Simulation summary

crystal; space group; theory; result
C₆H₄AgN₃O₃; No. 2; r2SCAN+rVV10; "mean Bader atomic volume of silver 18.8 Å^3; mean Bader atomic volume of carbon 7.1 Å^3; mean Bader atomic volume of oxygen 14.7 Å^3; mean Bader atomic volume of nitrogen 14.4 Å^3; mean Bader atomic volume of hydrogen 3.7 Å^3"
C₁₇H₁₃BF₄N₂O₃; No. 2; r2SCAN+rVV10; "mean Bader atomic volume of carbon 9.3 Å^3; mean Bader atomic volume of hydrogen 5.8 Å^3; mean Bader atomic volume of boron 1.0 Å^3; mean Bader atomic volume of oxygen 16.3 Å^3; mean Bader atomic volume of nitrogen 10.9 Å^3; mean Bader atomic volume of fluorine 15.2 Å^3"